Simulation summary

According to PET-OMat-S (machine-learned potential), LuRe₆Sn₆ (P6/mmm, no. 191) has a unit cell volume (Z = 1) of 247.9 Å³.

According to r2SCAN+D3(BJ), Ag₂O₆TeZn₂ (C2/m, no. 12) has a cell volume V (Z = 2) of 299.1 Å³.

At the MACE-MPA-0 (machine-learned potential) level, MgLaPd2Ga (I-4m2) shows a unit cell volume of 208.5 Å³ and a number of formula units Z of 2.

According to PBEsol, AsCdGeP (Cc, no. 9) has a unit cell volume (16 atoms) of 375.6 Å³ and a volume per atom of 23.47 Å³.